K2SeCl2Br4 (space group I4/m) | hybrid DFT (HSE06) | volume 31.6 A^3/atom
FrHPO3F (space group P-1) | DFT (r2SCAN) | volume 17.2 A^3/atom
Zn6NSbBi2 (space group Fm-3m) | PET-OMat-S (machine-learned potential) | volume 21.2 A^3/atom
Ba3VO5 (space group I4/mcm) | r²SCAN+U | volume 17.4 A^3/atom
TixZr1−xS2 (x = 0.897) (space group P-3m1), random solid solution | r²SCAN+rVV10 | volume 19.7 A^3/atom
K2CdBr4 (space group P21) | r²SCAN+rVV10 | volume 34.0 A^3/atom
ScIrNiGe2 (space group I-4m2) | SevenNet-0 (machine-learned potential) | volume 16.3 A^3/atom
KBaMn3GaAs4 (space group P2) | DFT (r2SCAN) | volume 23.6 A^3/atom
Ti6Li2ZnSn3 (space group C2/m) | DFT (r2SCAN) | volume 17.3 A^3/atom
ordered Ba0.75Ca0.25Se (space group Cmmm) | PET-OMAD-S (machine-learned potential) | volume 32.8 A^3/atom
CsHO (space group Cmc21), -3% biaxial strain in the (001) plane | DFT (LDA) | volume 15.9 A^3/atom
Rb12PuO7 (space group R-3) | r²SCAN+rVV10 | volume 39.5 A^3/atom
CaHg2Cd2S5 (space group Imm2) | r²SCAN-L | volume 27.0 A^3/atom
Ir2GaGe (space group Pmc21), 1 + 1 superlattice | DFT (PBEsol) | volume 14.8 A^3/atom
ScZr5Al6 (space group Immm) | DFT (r2SCAN) | volume 19.2 A^3/atom
ordered CaSe0.5Te0.5 (space group P4/mmm) | vdW-DF2 | volume 31.3 A^3/atom